Computed values

At the MACE-MPA-0 (machine-learned potential) level, Al3B2N4Sb (R3m) (remark: without LO-TO splitting) shows an ω_max(Γ) of 1064 1/cm.
At the r2SCAN level, IrNb3(PO4)6 (R3, no. 146) shows a wavenumber of the highest-lying longitudinal polar phonon of 1236 1/cm.